| formula | symmetry | functional | result |
|---|---|---|---|
| cubic Ba₄YBi₃O₁₂ | Im3̄m | r²SCAN | unscreened Drude plasma energy 1.78 eV; lowest-energy plasmon 0.98 eV; transparency window width above the plasmon energy 0.59 eV; solar absorptance αs (opaque) 80 %; luminous transmittance T_lum for a 10 nm thin film 78 %; ⟨ε2^inter⟩ (800–2500 nm) 1.1 |
| monoclinic Ca₃Ag₄Al₇ | C2/m | r²SCAN | unscreened Drude plasma energy 4.05 eV; smallest eigenvalue of the unscreened plasma frequency tensor 3.31 eV; lowest-energy plasmon 12.73 eV; Q_LSP (−ε′/ε″) at 633 nm 0.48; solar absorptance αs (opaque) 32 %; luminous transmittance T_lum for a 10 nm thin film 20 % |
| HfRuSb | F-43m | r²SCAN | unscreened Drude plasma energy 4.13 eV; lowest-energy plasmon 1.11 eV; transparency window width above the plasmon energy 0.00 eV; solar absorptance αs (opaque) 58 %; luminous transmittance T_lum for a 10 nm thin film 62 %; ⟨ε2^inter⟩ (800–2500 nm) 2.7 |
| Hf2Al3C4 | P63/mmc | r²SCAN | unscreened Drude plasma energy 3.98 eV; smallest eigenvalue of the unscreened plasma frequency tensor 0.73 eV; lowest-energy plasmon 1.44 eV; threshold photon energy ħω_ib for interband absorption 1.66 eV; transparency window width above the plasmon energy 0.22 eV; solar absorptance αs (opaque) 58 % |